DFT-LDA run on Hg2AsBr [R3m, #160] finished: unit cell volume (hexagonal axes) = 362.0 Å³, number of atoms in the cell = 12, volume per atom = 30.17 Å³
SevenNet-l3i5 (machine-learned potential) run on InN [F-43m, #216] finished: cell volume = 129.5 Å³, number of atoms in the cell = 8, volume per atom = 16.19 Å³
DFT (PBEsol) run on SnSi5 [P-6m2, #187] finished: cell volume = 265.4 Å³, number of formula units Z = 2
PBE+D3 run on Li2InAs [P4/mmm, #123] finished: unit-cell volume = 68.83 Å³, number of formula units Z = 1
r²SCAN+D4 run on WAl4 [Cm, #8] finished: unit cell volume (30 atoms) = 470.7 Å³, volume per atom = 15.69 Å³
r²SCANh run on YNbN2 [P6_3/mmc, #194] finished: unit cell volume (8 atoms) = 96.72 Å³
PBE0 run on K2ZrClI3Br2 [Cm, #8] (remark: doubtful: this method may have relaxed the cell to another structure than the given one) finished: cell volume (18 atoms) = 722.8 Å³, volume per atom = 40.15 Å³
DFT (PBEsol) run on Cd3HgZn4Se8 [R3m, #160] finished: cell volume (hexagonal axes, 48 atoms) = 1216 Å³, volume per atom = 25.33 Å³
DFT (PBE) run on Cd3ZnO4 [C2/m, #12] finished: volume of the unit cell (16 atoms) = 202.9 Å³
r2SCAN meta-GGA run on PdAu [R-3m, #166] finished: unit cell volume (hexagonal axes) = 97.14 Å³, number of formula units Z = 3
HSEsol run on Hf6NiBi2 [P-62m, #189] finished: conventional cell volume (9 atoms) = 187.2 Å³
DFT (PBE) run on TlAgSe [P-62m, #189] finished: cell volume V (Z = 3) = 226.0 Å³
MACE-MPA-0 (machine-learned potential) run on Fe3Co3Pt2 [Fmmm, #69] finished: conventional cell volume (32 atoms) = 407.8 Å³
vdW-DF3-opt2 run on IrTeI [C2/m] finished: cell volume (12 atoms) = 327.8 Å³, volume per atom = 27.32 Å³
r²SCAN+rVV10 run on Mn3SiSe5 [I-4m2, #119] finished: unit cell volume = 384.8 Å³, number of formula units Z = 2
DFT (PBEsol) run on ZrCo2Al [I4/mmm, #139] finished: volume of the unit cell (Z = 2) = 107.8 Å³
PET-OMAD-S (machine-learned potential) run on ZnSnO3 [R3c, #161] finished: volume of the conventional unit cell (hexagonal axes, Z = 6) = 338.5 Å³
PET-OMAD-S (machine-learned potential) run on In4SbAs3 [P-43m, #215] finished: unit cell volume (8 atoms) = 238.3 Å³
r2SCAN meta-GGA run on Sc4Pt3Cu [R-3m, #166] finished: cell volume (hexagonal axes) = 420.2 Å³, number of formula units Z = 3
r²SCAN+U run on Ni3GeO5 [P2_1/c, #14] finished: volume of the conventional unit cell = 707.8 Å³, number of formula units Z = 8
r2SCAN meta-GGA run on Ra2Cu3O4Cl2 [I4/mmm] finished: unit cell volume (22 atoms) = 458.5 Å³
DFT (PBEsol) run on Ti2Co4InAl [P4/mmm] finished: conventional cell volume (8 atoms) = 101.7 Å³
r2SCAN meta-GGA run on BaNiC [R-3m, #166] finished: cell volume V (hexagonal axes, Z = 66) = 4000 Å³, volume per atom = 20.20 Å³
DFT (PBEsol) run on KLiSeO4 [F-43m, #216] finished: cell volume V = 525.8 Å³, number of formula units Z = 4, volume per atom = 18.78 Å³
HSEsol run on Ti3Mo4 [I4/mmm, #139] finished: unit cell volume (Z = 2) = 216.9 Å³
r2SCAN meta-GGA run on SrZn2Sn2 [P2_1/m, #11] finished: unit cell volume (Z = 2) = 243.0 Å³
MACE-MPA-0+D3(BJ) (machine-learned potential) run on chalcopyrite MgSiN2 finished: conventional cell volume = 168.6 Å³, number of formula units Z = 4
DFT (PBEsol) run on KNaTaNbO6 [F-43m, #216] finished: conventional cell volume = 496.7 Å³, number of formula units Z = 4
r²SCAN+rVV10 run on HfRhBi [P6_3mc, #186] finished: cell volume V (6 atoms) = 127.4 Å³
MACE-MPA-0 (machine-learned potential) run on Ba3TaSn2O9 [P4/mmm, #123] finished: unit cell volume (15 atoms) = 222.1 Å³, volume per atom = 14.81 Å³
r2SCAN meta-GGA run on SrMnPdAs2 [I-4m2, #119] finished: volume of the conventional unit cell = 207.6 Å³, number of formula units Z = 2, volume per atom = 20.76 Å³
r2SCAN meta-GGA run on SrBi(BO3)2 [C2/c, #15] finished: cell volume V (40 atoms) = 530.4 Å³, volume per atom = 13.26 Å³